Calculations on Na3MoO4 (P-1) with r²SCAN+U yield a unit-cell volume of 192.3 Å³ and a number of atoms in the cell of 16. With r2SCAN, we obtain for MoHfSe2Te2 (P2/m, No. 10) a cell volume V (Z = 1) of 157.6 Å³. With r²SCAN+D4, we obtain for C14N2H6SeS (P1, No. 1) a unit cell volume of 275.1 Å³ and a number of atoms in the cell of 24. Calculations on ZrPbO4 (I41/a, No. 88) with PBE0 yield a unit cell volume (Z = 4) of 288.2 Å³. With vdW-DF3-opt1, we obtain for NbCs2O3F (I4mm, No. 107) a volume of the unit cell of 250.8 Å³ and a number of atoms in the cell of 14. Calculations on RhY2Na3O6 (C2/m, No. 12) with r2SCAN yield a cell volume of 303.6 Å³ and a number of formula units Z of 2. Calculations on PtY2SrO5 (P4/mbm, No. 127) with r2SCAN yield a cell volume (Z = 2) of 244.4 Å³ and a volume per atom of 13.58 Å³. Calculations on CoRh3Ru3 (R3m, No. 160) with r2SCAN yield a conventional cell volume (hexagonal axes, Z = 3) of 280.3 Å³. With SevenNet-0+D3(BJ) (machine-learned potential), we obtain for InCu2ScO4 (C2/m, No. 12) a cell volume of 213.7 Å³, a number of formula units Z of 2 and a volume per atom of 13.35 Å³. With r2SCAN, we obtain for Cd3BeTe3Se (R3m, No. 160) a unit cell volume (hexagonal axes) of 721.6 Å³, a number of atoms in the cell of 24 and a volume per atom of 30.07 Å³. Calculations on NiV (P21/m, No. 11) with CHGNet 0.3.0 (machine-learned potential) yield a unit-cell volume of 47.54 Å³, a number of atoms in the cell of 4 and a volume per atom of 11.88 Å³. Calculations on NbTaSr2O6 (Fm-3m, No. 225) with r2SCAN yield a unit cell volume (40 atoms) of 526.0 Å³.